Calculated properties

Calculations on rhombohedral EuSeO3 in R3m with r²SCAN yield a conventional cell volume (hexagonal axes) of 236.1 Å³, a number of formula units Z of 3 and a volume per atom of 15.74 Å³. With PBEsol, we obtain for tetragonal MnCo in P4/mmm a volume of the conventional unit cell of 20.90 Å³ and a number of atoms in the cell of 2. With PET-OMAD-S+D3(BJ) (machine-learned potential), we obtain for monoclinic BiSbSTe2 in Cm a conventional cell volume of 558.8 Å³ and a number of formula units Z of 4. Calculations on orthorhombic Sr2P in Pnnm with GAM yield a conventional cell volume (Z = 2) of 236.5 Å³. With PET-MAD-S 1.6 (machine-learned potential), we obtain for In5P3As2 in R3m a volume of the conventional unit cell (hexagonal axes, 30 atoms) of 803.1 Å³ and a volume per atom of 26.77 Å³. With r²SCAN, we obtain for hexagonal TiTaSi in P-62m a unit cell volume (9 atoms) of 140.8 Å³. Calculations on monoclinic Ba2Ag5AsSe5S in Cm with PBEsol yield a cell volume V (Z = 2) of 661.3 Å³ and a volume per atom of 23.62 Å³. Calculations on Zn2STe in R3m with PBEsol yield a volume of the conventional unit cell (hexagonal axes) of 562.8 Å³ and a number of atoms in the cell of 24. Calculations on tetragonal Li2InICl2 in I-42m with HSE06 yield a volume of the unit cell of 653.5 Å³ and a number of formula units Z of 4. With r2SCAN+D4, we obtain for GaAl3P3As in Pmm2 a unit cell volume of 166.7 Å³ and a number of formula units Z of 1. With r²SCAN, we obtain for NiCuSb2 in P-3m1 a unit cell volume of 73.08 Å³, a number of atoms in the cell of 4 and a volume per atom of 18.27 Å³. Calculations on orthorhombic HfV2Mo3 in Cmmm with PBEsol yield a unit-cell volume (12 atoms) of 182.8 Å³. Calculations on MnHfO3 in R3c with SevenNet-l3i5 (machine-learned potential) yield a unit-cell volume (hexagonal axes, 30 atoms) of 370.3 Å³. Calculations on Sn3SiGe5C9 in P31m with LDA yield a unit cell volume of 225.6 Å³, a number of formula units Z of 1 and a volume per atom of 12.54 Å³. With PET-MAD-S 1.6 (machine-learned potential), we obtain for Ca2FeCo3Si2P2 in C2 a unit cell volume (Z = 2) of 283.4 Å³. Calculations on rhombohedral AgLuS2 in R-3m with PBEsol yield a unit-cell volume (hexagonal axes, Z = 3) of 236.6 Å³ and a volume per atom of 19.71 Å³. Calculations on tetragonal Sc5Co4Sn in P4/mmm with r²SCAN (remark: doubtful: it relaxed to a cell whose proportions differ from the given one's by over 8%) yield a volume of the unit cell of 170.1 Å³ and a number of formula units Z of 1. Calculations on orthorhombic LiEuSb in Pnma with r2SCAN+rVV10 yield a unit cell volume of 307.1 Å³, a number of formula units Z of 4 and a volume per atom of 25.59 Å³. Calculations on monoclinic Ta5Ni in C2/m with PET-OMat-S (machine-learned potential) yield a conventional cell volume (Z = 2) of 205.4 Å³ and a volume per atom of 17.12 Å³. With MACE-MPA-0 (machine-learned potential), we obtain for rhombohedral TiV3O6 in R3 a unit-cell volume (hexagonal axes) of 323.1 Å³ and a number of atoms in the cell of 30. Calculations on rhombohedral TiGaO3 in R3c with r²SCAN yield a unit cell volume (hexagonal axes) of 307.8 Å³, a number of formula units Z of 6 and a volume per atom of 10.26 Å³. With LDA, we obtain for orthorhombic W2MoSi6 in C222 a volume of the conventional unit cell (Z = 2) of 236.9 Å³. With r²SCAN, we obtain for orthorhombic Ba2ZnSb2 in Ibam a conventional cell volume (20 atoms) of 724.2 Å³ and a volume per atom of 36.21 Å³. Calculations on tetragonal PbZrO3 (lead zirconate) in I4/m with r²SCAN yield a cell volume V (40 atoms) of 693.2 Å³. With r2SCAN+D4, we obtain for Sb2SiTe4 in R-3m a conventional cell volume (hexagonal axes) of 640.1 Å³ and a number of formula units Z of 3. Calculations on OsIr2 in Cmcm with r²SCAN yield a unit cell volume (Z = 4) of 169.8 Å³. Calculations on trigonal CdZn3S2Se2 in P3m1 with Stillinger-Weber (force field) yield a unit-cell volume (8 atoms) of 178.9 Å³. Calculations on tetragonal SrMoO4 (strontium molybdate) in I4_1/amd with PBE yield a conventional cell volume of 414.5 Å³ and a number of formula units Z of 4. With PET-MAD-S 1.6 (machine-learned potential), we obtain for rhombohedral BaSnTe2 in R-3m a unit cell volume (hexagonal axes) of 457.6 Å³ and a number of formula units Z of 3. With PBEsol, we obtain for orthorhombic CoIrAg14 in Cmmm a unit cell volume of 515.9 Å³, a number of atoms in the cell of 32 and a volume per atom of 16.12 Å³. With PBEsol, we obtain for triclinic In4Hf2PbO12 in P1 a volume of the unit cell (19 atoms) of 236.9 Å³. With SevenNet-l3i5 (machine-learned potential), we obtain for trigonal Mn4FeAl2O in P-3m1 (remark: doubtful: it relaxed to a cell whose proportions differ from the given one's by over 8%) a unit cell volume (Z = 1) of 105.6 Å³.